{"formula": "defect chalcopyrite HgGa2S4", "sg": "I-4, tetragonal", "xc": "r2SCANh", "remark": "without LO-TO splitting", "top optical phonon [cm⁻¹]": 369}
{"formula": "SrMg2Ti2O7", "sg": "P1", "case": "Cm order with 67% unlike pairs", "xc": "DFT-LDA", "remark": "doubtful: it includes the strain energy of another functional's geometry", "energy relative to the Imm2 order [meV/atom]": 133.1}